- ZrSiSb2 (Pm): DFT-r2SCAN resistivity times mean free path along worst axis 423 ×10⁻¹⁶ Ω m²
- intermetallic ScWCr (Imma): DFT-r2SCAN resistivity times mean free path along worst axis 43.6 ×10⁻¹⁶ Ω m²
- intermetallic ScCuSn2 (Cmcm): DFT-r2SCAN resistivity times mean free path along worst axis 34.6 ×10⁻¹⁶ Ω m²
- intermetallic Ni7Cu3 (C2/m): DFT-r2SCAN resistivity times mean free path along worst axis 10.1 ×10⁻¹⁶ Ω m², spin polarisation of current 53 %
- yttrium scandium platinum silicide YScPt4Si2 (Amm2): DFT-r2SCAN resistivity times mean free path along worst axis 37.7 ×10⁻¹⁶ Ω m²
- PaPu6O12 (R-3): r²SCAN+U resistivity times mean free path along worst axis 367 ×10⁻¹⁶ Ω m², spin polarisation of current 100 %
- NiAs-type rhodium monotelluride: DFT-r2SCAN resistivity times mean free path along worst axis 12.5 ×10⁻¹⁶ Ω m²
- La3IrGa3Sn2 (P-62m): DFT-r2SCAN resistivity times mean free path along worst axis 40.4 ×10⁻¹⁶ Ω m²
- lanthanum indium bromide La5In3Br (P63/mcm): DFT-r2SCAN resistivity times mean free path along worst axis 66.7 ×10⁻¹⁶ Ω m²
- dysprosium iridium silicide DyIrSi3 (I4mm): DFT-r2SCAN resistivity times mean free path along worst axis 20.8 ×10⁻¹⁶ Ω m²
- intermetallic Tm2Au (Pnma): DFT-r2SCAN resistivity times mean free path along worst axis 30.1 ×10⁻¹⁶ Ω m²
- intermetallic LaPdAu2 (Pmmn): DFT-r2SCAN resistivity times mean free path along worst axis 22.6 ×10⁻¹⁶ Ω m²